DFT results

Within HSE06, interstitial Be (Be_i) diffusion in ZnTe (zinc telluride) (charge state +2) is found to have a barrier to long-range migration in three dimensions of 0.82 eV.
The (010) surface of TiMo6 [Fmmm] (11.1 Å film) was studied in r2SCAN, where its work function Φ equals 4.58 eV.